## FePd6Cu (space group P4/mmm, no. 123)
DFT-r2SCAN results
energy above hull (E_hull): 25 meV per atom
energy of cohesion: 4.25 eV per atom
Fermi-level density of states: 0.85 per eV per atom
unenhanced Sommerfeld coefficient γ: 16.08 mJ/(mol K²)
theoretical density: 11.03 g/cm³

## LuCu6O8 (space group Fm-3m, no. 225)
DFT-r2SCAN results
energy above hull (E_hull): 44 meV per atom
energy of cohesion: 4.61 eV per atom
Fermi-level density of states: 0.09 per eV per atom
unenhanced Sommerfeld coefficient γ: 3.3 mJ/(mol K²)
theoretical density: 5.86 g/cm³

## MgCrTeO6 (space group P-31c)
DFT-r2SCAN results
energy above hull (E_hull): 162 meV per atom
energy of cohesion: 4.48 eV per atom
Fermi-level density of states: 0.26 per eV per atom
unenhanced Sommerfeld coefficient γ: 5.49 mJ/(mol K²)
theoretical density: 5.43 g/cm³
formation energy with SOC: -1.753 eV per atom

## Ba2ZnSn (space group P2_1/m, no. 11)
DFT-r2SCAN results
energy above hull (E_hull): 86 meV per atom
energy of cohesion: 2.74 eV per atom
Fermi-level density of states: 0.16 per eV per atom
unenhanced Sommerfeld coefficient γ: 1.48 mJ/(mol K²)
theoretical density: 4.97 g/cm³
formation energy with SOC: -0.541 eV per atom

## Mg2Pt3Ga5 (space group Cmc2_1, no. 36)
DFT-r2SCAN results
energy above hull (E_hull): 71 meV per atom
energy of cohesion: 4.07 eV per atom
Fermi-level density of states: 0.43 per eV per atom
unenhanced Sommerfeld coefficient γ: 10.1 mJ/(mol K²)
theoretical density: 9.64 g/cm³
formation energy with SOC: -0.594 eV per atom

## RbIBr3 (space group Pmmn, no. 59)
r²SCAN+rVV10 results
energy above hull (E_hull): 61 meV per atom
energy of cohesion: 2.17 eV per atom
Fermi-level density of states: 0.10 per eV per atom
unenhanced Sommerfeld coefficient γ: 1.15 mJ/(mol K²)
theoretical density: 4.12 g/cm³
formation energy with SOC: -0.821 eV per atom

## Mg5Nb3N8 (space group R-3m, no. 166)
DFT-r2SCAN results
energy above hull (E_hull): 43 meV per atom
energy of cohesion: 5.35 eV per atom
Fermi-level density of states: 0.18 per eV per atom
unenhanced Sommerfeld coefficient γ: 6.6 mJ/(mol K²)
theoretical density: 5.12 g/cm³

## CoRuGa2 (space group P4/mmm, no. 123)
DFT-r2SCAN results
energy above hull (E_hull): 57 meV per atom
energy of cohesion: 4.45 eV per atom
Fermi-level density of states: 0.29 per eV per atom
unenhanced Sommerfeld coefficient γ: 2.72 mJ/(mol K²)
theoretical density: 9.77 g/cm³

## CaMg4In5 (space group P4/mmm, no. 123)
DFT-r2SCAN results
energy above hull (E_hull): 59 meV per atom
energy of cohesion: 2.30 eV per atom
Fermi-level density of states: 0.35 per eV per atom
unenhanced Sommerfeld coefficient γ: 8.3 mJ/(mol K²)
theoretical density: 4.94 g/cm³

## Sr3Co2TiO9 (space group C2)
r²SCAN+U results
energy above hull (E_hull): 50 meV per atom
Fermi-level density of states: 0.09 per eV per atom
unenhanced Sommerfeld coefficient γ: 3.1 mJ/(mol K²)
theoretical density: 5.46 g/cm³

## LaPt4Zn (space group Cmmm)
DFT-r2SCAN results
energy above hull (E_hull): 0.0 meV per atom
energy of cohesion: 5.60 eV per atom
Fermi-level density of states: 0.42 per eV per atom
unenhanced Sommerfeld coefficient γ: 5.88 mJ/(mol K²)
theoretical density: 14.9 g/cm³
formation energy with SOC: -0.878 eV per atom

## Y3Mg4Ag4 (space group Immm, no. 71)
DFT-r2SCAN results
energy above hull (E_hull): 54 meV per atom
energy of cohesion: 3.01 eV per atom
Fermi-level density of states: 0.75 per eV per atom
unenhanced Sommerfeld coefficient γ: 19.6 mJ/(mol K²)
theoretical density: 5.21 g/cm³

## Gd4B2N5 (space group C2/m, no. 12)
DFT-r2SCAN results
energy above hull (E_hull): 0.0 meV per atom
energy of cohesion: 6.37 eV per atom
Fermi-level density of states: 0.08 per eV per atom
unenhanced Sommerfeld coefficient γ: 2.2 mJ/(mol K²)
theoretical density: 8.43 g/cm³

## VTe3 (space group Cmcm, no. 63)
r²SCAN+rVV10 results
energy above hull (E_hull): 162 meV per atom
energy of cohesion: 3.36 eV per atom
Fermi-level density of states: 0.38 per eV per atom
unenhanced Sommerfeld coefficient γ: 3.60 mJ/(mol K²)
theoretical density: 7.14 g/cm³
formation energy with SOC: -0.247 eV per atom

## MnFeP2 (space group P2_1/m, no. 11)
DFT-r2SCAN results
energy above hull (E_hull): 18 meV per atom
energy of cohesion: 4.15 eV per atom
Fermi-level density of states: 0.30 per eV per atom
unenhanced Sommerfeld coefficient γ: 2.84 mJ/(mol K²)
theoretical density: 6.06 g/cm³

## Ni(O2)F (space group C222_1, no. 20)
r²SCAN+U results
energy above hull (E_hull): 190 meV per atom
Fermi-level density of states: 0.12 per eV per atom
unenhanced Sommerfeld coefficient γ: 1.12 mJ/(mol K²)
theoretical density: 4.58 g/cm³

## TaV2N (space group C2/m, no. 12)
DFT-r2SCAN results
energy above hull (E_hull): 13 meV per atom
energy of cohesion: 6.36 eV per atom
Fermi-level density of states: 0.51 per eV per atom
unenhanced Sommerfeld coefficient γ: 4.80 mJ/(mol K²)
theoretical density: 9.99 g/cm³
formation energy with SOC: -0.840 eV per atom

## Ca2Mg5Zn4 (space group Immm, no. 71)
DFT-r2SCAN results
energy above hull (E_hull): 58 meV per atom
energy of cohesion: 1.81 eV per atom
Fermi-level density of states: 0.44 per eV per atom
unenhanced Sommerfeld coefficient γ: 11.3 mJ/(mol K²)
theoretical density: 3.20 g/cm³

## Ca4GeSb (space group C2/c, no. 15)
DFT-r2SCAN results
energy above hull (E_hull): 102 meV per atom
energy of cohesion: 3.25 eV per atom
Fermi-level density of states: 0.23 per eV per atom
unenhanced Sommerfeld coefficient γ: 3.30 mJ/(mol K²)
theoretical density: 3.12 g/cm³
formation energy with SOC: -0.792 eV per atom

## Hg2Tl2Te (space group R-3m, no. 166)
r²SCAN+rVV10 results
energy above hull (E_hull): 18 meV per atom
energy of cohesion: 1.93 eV per atom
Fermi-level density of states: 0.05 per eV per atom
unenhanced Sommerfeld coefficient γ: 0.65 mJ/(mol K²)
theoretical density: 10.19 g/cm³
formation energy with SOC: -0.139 eV per atom

## Ba3Pu2MoO9 (space group P2/m, no. 10)
DFT-r2SCAN results
energy above hull (E_hull): 44 meV per atom
energy of cohesion: 5.98 eV per atom
Fermi-level density of states: 0.20 per eV per atom
unenhanced Sommerfeld coefficient γ: 7.0 mJ/(mol K²)
theoretical density: 7.97 g/cm³
formation energy with SOC: -3.084 eV per atom

## YRh3 (space group R-3m, no. 166)
DFT-r2SCAN results
energy above hull (E_hull): 6 meV per atom
energy of cohesion: 5.70 eV per atom
Fermi-level density of states: 0.91 per eV per atom
unenhanced Sommerfeld coefficient γ: 8.56 mJ/(mol K²)
theoretical density: 9.65 g/cm³

## V4Mo3Sn (space group P4/mmm)
DFT-r2SCAN results
energy above hull (E_hull): 61 meV per atom
energy of cohesion: 4.94 eV per atom
Fermi-level density of states: 0.52 per eV per atom
unenhanced Sommerfeld coefficient γ: 9.76 mJ/(mol K²)
theoretical density: 8.46 g/cm³
formation energy with SOC: -0.088 eV per atom

## TiZn6 (space group R-3m, no. 166)
DFT-r2SCAN results
energy above hull (E_hull): 26 meV per atom
energy of cohesion: 2.05 eV per atom
Fermi-level density of states: 0.48 per eV per atom
unenhanced Sommerfeld coefficient γ: 7.84 mJ/(mol K²)
theoretical density: 6.90 g/cm³